When ordered Sr<sub>0.5</sub>Ca<sub>0.5</sub>Cd<sub>2</sub>O<sub>3</sub> in C2 is calculated with HSE, the highest zone-centre vibration of the computed cell is 479.2 cm⁻¹ and the energy of mixing from SrCa5O6 and SrCd5O6 in the C2/m structure is -8.208 meV/atom. When the Ag-Au-Al compound Ag<sub>3</sub>AuAl<sub>2</sub> in Amm2 is calculated with MACE-MPA-0 (machine-learned potential), the highest zone-centre vibration of the computed cell is 228.4 cm⁻¹ and the energy of mixing from Au2Al and Ag2Al in the I4/mmm structure is -16.12 meV/atom. When Al<sub>2</sub>Ga<sub>2</sub>N<sub>3</sub>As in Cm is calculated with PET-OMat-S (machine-learned potential), the highest zone-centre vibration of the computed cell is 598.1 cm⁻¹ and the energy of mixing from Ga4N3As and Al4N3As in the Cm structure is -25.36 meV/atom. We ran PET-OMat-S (machine-learned potential) on TaNb3Ni16Al4 in P-43m and found that its highest zone-centre vibration of the computed cell is 418.6 cm⁻¹. When Ca4ClF3At4 in I-42m is calculated with r2SCAN+D3(BJ)-ATM, the highest zone-centre vibration of the computed cell is 317.0 cm⁻¹. We ran GGA-PBEsol on the Ca-Au-Al compound CaAu<sub>3</sub>Al<sub>2</sub> in P6/mmm and found that its highest zone-centre vibration of the computed cell is 352.7 cm⁻¹. When Ba<sub>2</sub>H<sub>2</sub>O<sub>2</sub>BrCl in P3m1 (1:1 superlattice) is calculated with optPBE-vdW, the highest zone-centre vibration of the computed cell is 3639 cm⁻¹. When ordered Cd<sub>0.5</sub>Zn<sub>0.5</sub>AlInO<sub>4</sub> in Cm is calculated with HSE, the highest zone-centre vibration of the computed cell is 737.9 cm⁻¹ and the energy of mixing from CdZnIn4O8 and CdZnAl4O8 in the R3m structure is 77.56 meV/atom. We ran PET-OMat-S+D3(BJ) (machine-learned potential) on ordered Zn<sub>0.2</sub>Cd<sub>0.2</sub>Hg<sub>0.6</sub>S<sub>0.4</sub>Te<sub>0.6</sub> in Pm and found that its highest zone-centre vibration of the computed cell is 301.8 cm⁻¹ and its energy of mixing from Cd2Hg3S2Te3 and Zn2Hg3S2Te3 in the R3m structure is -1.802 meV/atom. When ordered K<sub>0.75</sub>Na<sub>0.25</sub>CN in Fmm2 is calculated with GGA-PBEsol, the highest zone-centre vibration of the computed cell is 2107 cm⁻¹. We ran r²SCAN on CsTlInNbTe<sub>4</sub> in I222 and found that its highest zone-centre vibration of the computed cell is 269.3 cm⁻¹ and its energy of mixing from CsTl2NbTe4 and CsIn2NbTe4 in the I-42m structure is -3.796 meV/atom. We ran optB88-vdW on BiSbSe<sub>3</sub> in P2/m and found that its highest zone-centre vibration of the computed cell is 186.4 cm⁻¹ and its energy of mixing from Bi2Se3 and Sb2Se3 in the R-3m structure is 1.450 meV/atom. When Sc<sub>3</sub>SiTeSe in Imm2 is calculated with PET-MAD-S 1.6 (machine-learned potential), the highest zone-centre vibration of the computed cell is 346.3 cm⁻¹ and the energy of mixing from Sc3SiSe2 and Sc3SiTe2 in the Immm structure is 17.92 meV/atom. We ran LDA on ScN (scandium nitride) in P4<sub>2</sub>/mnm and found that its highest zone-centre vibration of the computed cell is 655.3 cm⁻¹. When the Co-Mn compound CoMn in Pm-3m is calculated with HSE (remark: doubtful), the highest zone-centre vibration of the computed cell is 249.6 cm⁻¹.